Calculated properties

[DFT (r2SCAN)] melilite-type ZnSr2Si2O7, absolute temperature 600 K: third-order force as a percentage of the second-order force for classical thermal displacements = 20, four-phonon share of heat-carrying phonon scattering in per cent = 19, wave-like tunneling share of κL in percent = 37
[DFT (r2SCAN)] α-P3N5 in No. 15, absolute temperature 600 K: third-order force as a percentage of the second-order force for classical thermal displacements = 15, four-phonon share of heat-carrying phonon scattering in per cent = 34, wave-like tunneling share of κL in percent = 22
[r2SCAN+rVV10] BiZnSr2Sb in No. 36, absolute temperature 600 K: third-order force as a percentage of the second-order force for classical thermal displacements = 28, four-phonon share of heat-carrying phonon scattering in per cent = 17, wave-like tunneling share of κL in percent = 28